First-principles data

Au₅Al (P-62m) by HSE06 => DOS near EF (about ±0.4 eV) 0.249 states/eV per atom
MnTeSe₄ (C2/m), 300 K by r2SCAN+rVV10 => median free path of the heat carriers 30 nm, median velocity of the phonons responsible for heat conduction 2.0 km s⁻¹, median τ of heat-carrying phonons 12 ps